FeTa2O6 (space group Immm) by DFT-PBE => largest site-resolved magnetic moment 3.31 Bohr magnetons, J<sub>s</sub> 0.00 T, E(lowest non-FM order) − E(FM) -6 meV per magnetic atom [measured: FeTa2O6 (P42/mnm): ordered moment 4.08 μB (for Fe)]
Li<sub>3</sub>TcO<sub>4</sub> (space group No. 121) by DFT-r2SCAN => largest site-resolved magnetic moment 0.93 Bohr magnetons, J<sub>s</sub> 0.26 T, E(lowest non-FM order) − E(FM) 2 meV per magnetic atom
Li<sub>3</sub>Ti<sub>4</sub>F<sub>18</sub> (space group No. 148) by DFT-r2SCAN (remark: the magnetic order is undecided) => largest site-resolved magnetic moment 0.65 Bohr magnetons, J<sub>s</sub> 0.03 T
Ni3OsIr4 (space group P-4m2) by DFT-r2SCAN => largest site-resolved magnetic moment 0.57 Bohr magnetons, J<sub>s</sub> 0.23 T, absolute spin polarisation at the Fermi level 13 %, E(lowest non-FM order) − E(FM) 16 meV per magnetic atom
KCr<sub>2</sub>F<sub>6</sub> (space group No. 119) by r2SCAN+U => largest site-resolved magnetic moment 3.10 Bohr magnetons, J<sub>s</sub> 0.00 T, E(lowest non-FM order) − E(FM) -13 meV per magnetic atom
Cr2OCl2 (space group Fddd) by DFT-HSE06 => largest site-resolved magnetic moment 3.08 Bohr magnetons, J<sub>s</sub> 0.00 T, E(lowest non-FM order) − E(FM) -48 meV per magnetic atom
Rb2CrSe2 (space group Immm) by r2SCAN+rVV10 => largest site-resolved magnetic moment 3.50 Bohr magnetons, J<sub>s</sub> 0.00 T, E(lowest non-FM order) − E(FM) -2 meV per magnetic atom
MgNi8 (space group P4/mmm) by DFT-r2SCAN => largest site-resolved magnetic moment 0.85 Bohr magnetons, J<sub>s</sub> 0.60 T, absolute spin polarisation at the Fermi level 71 %, E(lowest non-FM order) − E(FM) 8 meV per magnetic atom